DFT results

DFT (r2SCAN) gives orthorhombic B1 N1 Np1 (space group Cmcm, No. 63) a theoretical band gap of 0.00 eV.